DFT results

Compound, Symmetry, Method, Result
SnBi2Te4, R-3m, rVV10, unit cell volume (hexagonal axes) 745.2 Å³; number of atoms in the cell 21
ordered Cd0.25Mg0.5Zn0.25Se0.25Te0.75, Amm2, PET-MAD-S 1.6 (machine-learned potential), unit cell volume 495.3 Å³; number of atoms in the cell 16; volume per atom 30.95 Å³
BaMnO3 (barium manganite), P63mc, revPBE+D3, unit cell volume (10 atoms) 135.8 Å³
Ti2SSe2Te, Pm, DFT (LDA), unit cell volume 259.4 Å³; number of formula units Z 2